Calculated properties

r²SCAN gives ZrAu₃ (No. 59) a constant-volume heat capacity at 50 K of 52.4 J/(mol K), a constant-volume heat capacity at 100 K of 82.0 J/(mol K), a constant-volume heat capacity at 200 K of 94.8 J/(mol K), a constant-volume heat capacity at 298 K of 97.2 J/(mol K), a constant-volume heat capacity at 600 K of 99.2 J/(mol K) and a constant-volume heat capacity at 1000 K of 99.6 J/(mol K).
r²SCAN gives Ba₂NbWN₅ (No. 36) a constant-volume heat capacity at 50 K of 45.9 J/(mol K), a constant-volume heat capacity at 100 K of 90.9 J/(mol K), a constant-volume heat capacity at 200 K of 144.9 J/(mol K), a constant-volume heat capacity at 298 K of 174.6 J/(mol K), a constant-volume heat capacity at 600 K of 207.9 J/(mol K) and a constant-volume heat capacity at 1000 K of 217.8 J/(mol K).
r²SCAN gives YCu2Si2 (I4/mmm) a lowest q = 0 optical phonon frequency ν_opt (minus sign if imaginary) of 123.0 1/cm, a mean coefficient of linear thermal expansion at room temperature of 11.25 10⁻⁶/K, a thermodynamic Grüneisen parameter γth at room temperature of 1.749, a Cp at room temperature of 114.90 J/(mol K) and an entropy at 298.15 K of 140.55 J/(mol K).
r²SCAN gives SrNiGe₂ (No. 63) a phonon contribution to the entropy (T = 50 K) of 14.0 J/(mol K), a phonon contribution to the entropy (T = 100 K) of 50.0 J/(mol K), a phonon contribution to the entropy (T = 200 K) of 106.4 J/(mol K), a phonon contribution to the entropy (T = 298 K) of 143.6 J/(mol K), a phonon contribution to the entropy (T = 600 K) of 211.6 J/(mol K) and a phonon contribution to the entropy (T = 1000 K) of 262.0 J/(mol K).